formula  symmetry  case  functional  remark  result
YSc2Ga6  P6/mmm  -  DFT (r2SCAN)  -  absorption of a small sphere in water (400 to 700 nm) 11 μm²/μm³; absorption of a small sphere in water (700 to 1350 nm) 5.1 μm²/μm³
Sc2WRu5B2  P4/mbm  -  DFT (r2SCAN)  -  volume 13.4 Å³/atom
tetragonal BaFe2CmO5  P4/mmm, no. 123  -  r2SCAN+U shifted to the HSE06 gap  -  onset of direct absorption at 10 per μm 1.57 eV; efficiency of an ideal solar cell 0.5 μm thick by direct absorption 29.3 %
cubic Cu3ZnNi4O12 (copper zinc nickel oxide)  Im-3, no. 204  -  r2SCAN+U  -  site moments (Cu) 0.09 μB; site moments (Ni) 0.98 μB; site moments (O) -0.11 μB
monoclinic Cs3NpF7 (cesium neptunium fluoride)  Cm, no. 8  -  hybrid DFT (HSE06)  -  calculated band gap 4.27 eV
monoclinic In6Al3GaP10 (indium aluminum gallium phosphide)  Pm, no. 6  -1.5% biaxial strain in the (100) plane  MACE-MPA-0 (machine-learned potential)  -  energy relative to the unstrained cell 5.198 meV/atom; mean in-plane stress, positive in tension -2.319 GPa
tetragonal LaIr2GeAs  P4/nmm, no. 129  -  DFT (r2SCAN)  -  states at Fermi level with spin-orbit coupling 0.34 per eV per atom
cubic NaLi3TiSe4 (sodium lithium titanium selenide)  P-43m, no. 215  -  r2SCAN+rVV10  -  distance to the next valence band 0.00 eV
LaMgRhIn3  Pmma  -  DFT (r2SCAN)  -  interband ε2 (3 eV) 13; interband ε2 (5 eV) 6.4
rhombohedral Ra2LaSbO6  R-3, no. 148  on the lattice of Ra2LaBiO6  hybrid DFT (HSE06)  -  calculated smallest direct gap 5.058 eV
alpha-Al2O3  R-3c  N on O's site next to Si on Al's site  DFT (r2SCAN)  N_O–Si_Al(+4) may not be converged  transition level above valence band (+4/+3) -0.57 eV
Ag2GeS3  Imm2  (100) surface, 7.6 Å film  mBEEF  -  surface electron affinity 4.34 eV
hexagonal AgCuFe2O4 (silver copper iron oxide)  P-6m2, no. 187  -  r2SCAN+U and HSE06  signs depend on the cell's orientation  piezoelectric stress coefficient (e22) 0.00 C/m²
monoclinic Sn2Pt3SSe9  Cm, no. 8  -  rev-vdW-DF2  -  formation energy -0.39 eV/atom
orthorhombic Cs2PtCl2Br2  Pmm2, no. 25  -  HISS  -  lowest optical phonon at the zone centre (negative if imaginary) 48.91 cm⁻¹
triclinic ZnFeSn2O6 (zinc iron tin oxide)  P1, no. 1  -  r2SCAN+U  -  energy above hull 42 meV/atom; density 6.51 g/cm³; formation energy with spin-orbit coupling -1.765 eV/atom
orthorhombic intermetallic NbPd2  Immm, no. 71  -  TM  -  volume 15.4 Å³/atom
Ag2GaAlSe4  I-4  Si on Ga's site  DD-RSH-CAM  -  transition level above valence band (+1/0) 2.39 eV; transition level below conduction band (+1/0) 0.02 eV
AgBiZrS4  Imma  electrons  r2SCAN+SOC  The undoped crystal's own electrons and holes change the coefficient by 10 μV/K or more up to 10¹⁸ per cm³ at 900 K, and the second set's often at heavier doping and lower temperature too. Those values hang on the gap, and on giving electrons and holes the same relaxation time. r2SCAN usually makes a gap too narrow. HSE06 gives these bands a gap of 1.32 eV  highest power factor over relaxation time (300 K) 6.3 ×10¹⁰ W/(m K² s); highest power factor over relaxation time (600 K) 15 ×10¹⁰ W/(m K² s); highest power factor over relaxation time (900 K) 23 ×10¹⁰ W/(m K² s)
monoclinic Cu2Ru3O8 (copper ruthenium oxide)  C2/m, no. 12  -  hybrid DFT (HSE06)  -  calculated band gap 1.36 eV
cubic Ti8CN7(100) surface  Fm-3m, no. 225  Ti4N4-terminated, with Ti4CN3 beneath  DFT (r2SCAN)  -  work function 2.77 eV
orthorhombic C2Cl4N3P  Cmcm, no. 63  -  rVV10  -  lowest optical phonon at the zone centre (negative if imaginary) 36.39 cm⁻¹
monoclinic Cu2Ga2SeS3  C2, no. 5  -  DFT (PBEsol)  -  mean electron effective mass 0.10 m_e
rhombohedral ThPa4O10 (thorium protactinium oxide)  R-3m, no. 166  -  hybrid DFT (HSE06)  -  calculated least direct gap 1.60 eV